DFT results

Task: estimate the DFT-r2SCAN result for N substituting for O (site 1 of 3) in LaMoO4F in C2/m (1 in 16).
Answer: computed maximum gap around the Fermi energy 1.986 eV and computed highest occupied to lowest unoccupied eigenvalue gap 1.347 eV